Simulation summary

Within DFT (PBEsol), a neutral Li interstitial in GeSiO2S2 in C2 (24-atom cell) is found to have a maximum change in position of a host atom of 0.286 Å.
A neutral N interstitial defect (N_i) in Al5CuMoW in No. 65 (32-atom supercell, +1.5% in-plane biaxial strain, (110)-oriented in the ordered crystal's frame) was studied in DFT (PBE), where its maximum change in position of a host atom equals 0.279 Å.
Within rev-vdW-DF2, a neutral H interstitial defect (H_i) in Ge2Sc2Te5 in No. 164 (36 atoms per supercell) is found to have a maximum change in position of a host atom of 0.120 Å.
A neutral H interstitial in AlSb in P1 (30-atom cell) was studied in DFT (PBEsol), where its maximum change in position of a host atom equals 0.289 Å.
A neutral Li interstitial defect (Li_i) in schafarzikite-type zinc antimonite (28 atoms per supercell) was studied in DFT (PBE), where its maximum change in position of a host atom equals 0.787 Å.